Calculated properties

MACE-MPA-0 (machine-learned potential) predicts that Fe2AlB2 in Cmmm has a cell volume (Z = 2) of 86.48 Å³.
HSE06 hybrid DFT gives MgIrO4 in P21/c a cell volume of 129.6 Å³, a number of formula units Z of 2 and a volume per atom of 10.80 Å³.